DFT results

| formula | space group | theory | F_vib(50 K) [meV/atom] | F_vib(100 K) [meV/atom] | F_vib(200 K) [meV/atom] | F_vib(298 K) [meV/atom] | F_vib(600 K) [meV/atom] | F_vib(1000 K) [meV/atom] |
|---|---|---|---|---|---|---|---|---|
| Sc2Se3 | Fddd | r²SCAN | 30 | 26 | 8 | -22 | -157 | -394 |
| podlesnoite (BaCa2(CO3)2F2) | - | r²SCAN | 86 | 85 | 74 | 57 | -30 | -196 |
| ZnGa2Se2S2 | C2 | r²SCAN | 35 | 32 | 14 | -14 | -142 | -371 |
| Sr2GaSiP | P2_1/m | r2SCAN+rVV10 | 30 | 26 | 5 | -26 | -165 | -408 |
| B2 VRu | - | r²SCAN | 31 | 28 | 10 | -19 | -151 | -384 |
| AgFeO4 | P-1 | r2SCAN+U | 64 | 62 | 51 | 33 | -59 | -237 |
| La2Br5 | P2_1/m | r2SCAN+rVV10 | 19 | 12 | -16 | -56 | -223 | -505 |
| RbGd3F10 | P63mc | r²SCAN | 42 | 39 | 25 | 0.0 | -115 | -327 |